{"compound": "orthorhombic RuCaLi2F8", "space_group": "Cmmm", "system": "99Ru Mössbauer spectroscopy", "method": "DFT (r2SCAN)", "Ru isomer shift δ (vs. Ru metal) [mm/s]": -0.34, "Ru quadrupole coupling constant [mm/s]": 1.06, "electric field gradient V_zz at Ru [×10²¹ V/m²]": 13.7, "asymmetry parameter η of the Ru EFG tensor": 0.15}
{"compound": "K4Ru(NO2)6", "space_group": "R-3", "system": "99Ru Mössbauer spectrum", "method": "DFT (r2SCAN)", "Ru isomer shift δ (vs. Ru metal) [mm/s]": -0.36, "Ru quadrupole coupling constant [mm/s]": 0.04, "electric field gradient V_zz at Ru [×10²¹ V/m²]": 0.47, "asymmetry parameter η of the Ru EFG tensor": 0.00}
{"compound": "cubic PdRuNb6", "space_group": "Pm-3", "system": "99Ru Mössbauer spectroscopy", "method": "DFT (r2SCAN)", "Ru isomer shift δ (vs. Ru metal) [mm/s]": 0.16, "Ru quadrupole coupling constant [mm/s]": 0.00}
{"compound": "orthorhombic RuFe2Si", "space_group": "Pmmm", "system": "99Ru Mössbauer spectroscopy", "method": "DFT (r2SCAN)", "Ru isomer shift δ (vs. Ru metal) [mm/s]": -0.24, "Ru quadrupole coupling constant [mm/s]": -0.25, "electric field gradient V_zz at Ru [×10²¹ V/m²]": -3.19, "asymmetry parameter η of the Ru EFG tensor": 0.04}